crystal; symmetry; case; method; remark; result
4H(a)-tantalum(IV) selenide; -; -; r2SCAN+rVV10; -; "percent change of axes for 1 percent of volume (a) 0.13; percent change of axes for 1 percent of volume (c) 0.74"
monoclinic hafnium(IV) oxide; -; substitutional Mg impurity at the Hf site neighboring a substitutional Mg impurity at the Hf site; HSE06; the host may rearrange around Mg_Hf–Mg_Hf(-1); "transition level above valence band (-1/-2) 1.54 eV; transition level below conduction band (-1/-2) 4.15 eV"
monoclinic Ti4Cr2C3P3; C2/c; -; r2SCAN; -; volume 12.0 Å³/atom
orthorhombic AuCrSnSe3; Cmcm; -; r2SCAN; -; "mean Bader charge (Au) -0.13 e; mean Bader charge (Cr) 1.26 e; mean Bader charge (Sn) 1.03 e; mean Bader charge (Se) -0.72 e"
tetragonal Ta2Zr5; I4/mmm; -; r2SCAN-L; -; formation energy 0.08 eV/atom
monoclinic C3H9Cl2CuNO2; P21/c; -; r2SCAN+rVV10; -; "field gradient Vzz (N) -6.84 ×10²¹ V/m²; field gradient's asymmetry (N) 0.09; quadrupole coupling size (N) 3.38 MHz; highest NQR line (N) 2.61 MHz; field gradient Vzz (Cu) -14.2 ×10²¹ V/m²; field gradient's asymmetry (Cu) 0.07"
monoclinic InGa3Se6; Pc; -; r2SCAN+rVV10; -; formation energy -0.69 eV/atom
cubic NbCr3C4; Pm-3m; -; PET-OMat-S (machine-learned potential); without LO-TO splitting; highest zone-center phonon 687 cm-1